First-principles data

DFT (r2SCAN) run on Sr7Sc2Hf4V2As2O17 [I4/mmm] finished: volume of the conventional unit cell = 1021 Å³, number of atoms in the cell = 68
rVV10 run on Re2MoSe4Te2 [P3m1, no. 156] finished: volume of the conventional unit cell (9 atoms) = 216.6 Å³
PBE+D3(BJ) run on PtAsBr [P3m1, no. 156] finished: volume of the conventional unit cell (3 atoms) = 65.72 Å³, volume per atom = 21.91 Å³
HSE06+D3 run on YAuGe [P63mc] finished: volume of the conventional unit cell (Z = 2) = 118.6 Å³, volume per atom = 19.76 Å³
rVV10 run on Pd5SnAs [P4/mmm, no. 123] finished: volume of the conventional unit cell = 120.5 Å³, number of atoms in the cell = 7
HISS run on La4Sn3PbO4 [I4mm, no. 107] finished: volume of the conventional unit cell (24 atoms) = 563.4 Å³, volume per atom = 23.47 Å³
r2SCAN+D3(BJ) run on hcp ruthenium finished: volume of the conventional unit cell (2 atoms) = 26.71 Å³
DFT (r2SCAN) run on V2CoIrSi2 [P-4m2, no. 115] finished: volume of the conventional unit cell (Z = 2) = 171.8 Å³, volume per atom = 14.31 Å³
r2SCAN+rVV10 run on wurtzite gallium nitride finished: volume of the conventional unit cell (4 atoms) = 45.44 Å³
r2SCAN+rVV10 run on Rb3Ce2US6 [C2/m, no. 12] finished: volume of the conventional unit cell = 703.7 Å³, number of atoms in the cell = 24, volume per atom = 29.32 Å³
DFT (r2SCAN) run on CaBi2Ta2O9 [Cmc21] finished: volume of the conventional unit cell (Z = 4) = 749.3 Å³, volume per atom = 13.38 Å³
DFT (r2SCAN) run on CaMgSe2 [Cmcm, no. 63] finished: volume of the conventional unit cell (Z = 4) = 407.9 Å³